Within r2SCAN, Zr2Ru5ZnSi2 (P4/mbm) (remark: elastically unstable) is found to have an elastic constant (C11) of 237 GPa, an elastic constant (C12) of 249 GPa, an elastic constant (C13) of 150 GPa, an elastic constant (C33) of 323 GPa, an elastic constant (C44) of 98.6 GPa and an elastic constant (C66) of 121 GPa. Within r2SCAN, La3Al2Ge4 (C2/m) is found to have an elastic constant (C44) of 17.2 GPa, an elastic constant (C55) of 32.6 GPa, an elastic constant (C66) of 50.9 GPa, an elastic constant (C15) of 7.6 GPa, an elastic constant (C25) of 3.0 GPa and an elastic constant (C35) of -5.6 GPa. Within r2SCAN+rVV10, Ba2MgSb2 (Ibam) is found to have an elastic constant (C44) of 13.3 GPa, an elastic constant (C55) of 19.4 GPa and an elastic constant (C66) of 14.9 GPa. Sr2AuIn2 (C2/m) was studied in r2SCAN, where its elastic constant (C46) equals 2.7 GPa. HgAl2Te4 (I-4) was studied in r2SCAN+rVV10 and r2SCAN, where its elastic constant (C16) equals 0.3 GPa. Within r2SCAN, Ag2CrV2S6 (C2/m) is found to have an elastic constant (C46) of 0.6 GPa. Within r2SCAN+rVV10, ordered Cd0.5Zn0.5Te0.25Se0.75 (C2) is found to have an elastic constant (C44) of 28.4 GPa, an elastic constant (C55) of 17.9 GPa, an elastic constant (C66) of 28.8 GPa, an elastic constant (C15) of -8.7 GPa, an elastic constant (C25) of 0.3 GPa and an elastic constant (C35) of 7.4 GPa. Within r2SCAN+rVV10, SbTe (P-3m1) is found to have an elastic constant (C11) of 80.5 GPa, an elastic constant (C12) of 22.0 GPa, an elastic constant (C13) of 22.0 GPa, an elastic constant (C33) of 33.5 GPa, an elastic constant (C44) of 26.7 GPa and an elastic constant (C14) of 14.2 GPa. La2TiZnSb2O2 (P-4m2) was studied in r2SCAN, where its elastic constant (C11) equals 129 GPa, its elastic constant (C12) equals 42.1 GPa, its elastic constant (C13) equals 48.7 GPa, its elastic constant (C33) equals 88.7 GPa, its elastic constant (C44) equals 31.9 GPa and its elastic constant (C66) equals 42.4 GPa. Within r2SCAN, TaRh5In4 (P4/mmm) is found to have an elastic constant (C11) of 227 GPa, an elastic constant (C12) of 111 GPa, an elastic constant (C13) of 154 GPa, an elastic constant (C33) of 221 GPa, an elastic constant (C44) of 84.7 GPa and an elastic constant (C66) of 70.1 GPa. Ba2ZnSb2 (Cmc21) was studied in r2SCAN+rVV10, where its elastic constant (C11) equals 69.6 GPa, its elastic constant (C12) equals 23.7 GPa, its elastic constant (C13) equals 25.7 GPa, its elastic constant (C22) equals 52.0 GPa, its elastic constant (C23) equals 26.5 GPa and its elastic constant (C33) equals 42.0 GPa. La4BiSbTe2 (P2/m) was studied in r2SCAN+rVV10, where its elastic constant (C46) equals 22.6 GPa.